crystal	symmetry	theory	remark	result
CoSb2Te5	P-1	r2SCAN+rVV10	-	mean atomic volume 30 Å³/atom
monoclinic Co3AlNi4	P2/m	r2SCAN	doubtful: it includes the strain energy of another functional's geometry	formation energy -0.1 eV per atom